{"formula": "CdS", "sg": "Pmmn", "xc": "DFT (PBEsol)", "unit cell volume [Å³]": 324.9, "number of atoms in the cell": 12, "volume per atom [Å³]": 27.07}
{"formula": "Rh2V3Ta3", "sg": "R32", "xc": "r2SCAN meta-GGA", "unit cell volume (hexagonal axes) [Å³]": 365.0, "number of atoms in the cell": 24}
{"formula": "W4Ti3B8", "sg": "Imm2", "xc": "r2SCAN meta-GGA", "unit cell volume [Å³]": 297.3, "number of atoms in the cell": 30, "volume per atom [Å³]": 9.910}
{"formula": "Sn2PbSeTe2", "sg": "P3m1", "xc": "DFT (PBEsol)", "unit cell volume (Z = 1) [Å³]": 181.0}
{"formula": "FeCrB8", "sg": "P2_1", "xc": "DFT (PBE)", "unit cell volume (20 atoms) [Å³]": 146.0}
{"formula": "KSbTe2", "sg": "P4mm", "xc": "sX-LDA", "unit cell volume [Å³]": 147.4, "number of atoms in the cell": 4, "volume per atom [Å³]": 36.86}
{"formula": "Sn2Ba", "sg": "Pnma", "xc": "r2SCAN meta-GGA", "unit cell volume (24 atoms) [Å³]": 895.0, "volume per atom [Å³]": 37.29}
{"formula": "niobium gallium carbide MAX phase", "sg": "P6_3/mmc", "xc": "PET-OMAD-S (machine-learned potential)", "unit cell volume [Å³]": 113.5, "number of atoms in the cell": 8}
{"formula": "Zn6NiK2", "sg": "P321", "xc": "r2SCAN meta-GGA", "unit cell volume (Z = 3) [Å³]": 699.8}
{"formula": "HfFeMnN3", "sg": "Pm", "xc": "r2SCAN meta-GGA", "unit cell volume (12 atoms) [Å³]": 140.6, "volume per atom [Å³]": 11.72}
{"formula": "InVO4 (indium vanadate)", "sg": "I4_1/a", "xc": "MS1", "unit cell volume (Z = 4) [Å³]": 267.4, "volume per atom [Å³]": 11.14}
{"formula": "Mo2WNb2", "sg": "Fmm2", "xc": "DFT (PBE)", "unit cell volume [Å³]": 334.0, "number of formula units Z": 4}
{"formula": "Ga2Co3Mn3C", "sg": "P4_2/mmc", "xc": "r2SCAN meta-GGA", "unit cell volume [Å³]": 209.7, "number of formula units Z": 2}
{"formula": "BiTlO2", "sg": "P2/c", "xc": "rev-vdW-DF2", "unit cell volume [Å³]": 166.7, "number of atoms in the cell": 8}
{"formula": "Cs (cesium)", "sg": "Im-3m", "xc": "DFT (PBEsol)", "unit cell volume [Å³]": 216.2, "number of atoms in the cell": 2}
{"formula": "Y2PBr3", "sg": "P4/mmm", "xc": "MACE-MPA-0 (machine-learned potential)", "unit cell volume [Å³]": 182.8, "number of atoms in the cell": 6}